Computed values

formula, symmetry, theory, result
KSmF4, "Pnma, #62", r2SCAN, conventional cell volume 349.2 Å³; number of atoms in the cell 24
rock-salt SnTe, Fm-3m, PBE, volume of the unit cell (Z = 4) 261.4 Å³
BeZn2SeS2, "P3m1, #156", SOGGA11, volume of the unit cell 115.1 Å³; number of formula units Z 1
ScNaSe2, "R3m, #160", MACE-MPA-0 (machine-learned potential), volume of the unit cell (hexagonal axes) 311.7 Å³; number of atoms in the cell 12
TiSiO4 (titanium orthosilicate), "Cmmm, #65", MACE-MPA-0 (machine-learned potential), unit cell volume 111.1 Å³; number of formula units Z 2
Na2IrO3, C2/m, AM05, unit cell volume (Z = 4) 273.6 Å³
Li2HgBr2I2, "P1, #1", HSE06, unit cell volume 238.5 Å³; number of atoms in the cell 7; volume per atom 34.07 Å³
HfTiNb, C2/m, r2SCAN, volume of the conventional unit cell 230.4 Å³; number of atoms in the cell 12
K3GaH2F4, "C2/m, #12", PET-MAD-S 1.6 (machine-learned potential), cell volume 318.3 Å³; number of formula units Z 2; volume per atom 15.91 Å³
WAg5, R32, r2SCAN, "conventional cell volume (hexagonal axes, 18 atoms) 303.4 Å³; volume per atom 16.85 Å³"
PbGeO2, P4/nmm, rev-vdW-DF2, unit cell volume (Z = 2) 141.0 Å³
CdCoO2, P4/mmm, r2SCAN, unit cell volume 46.42 Å³; number of formula units Z 1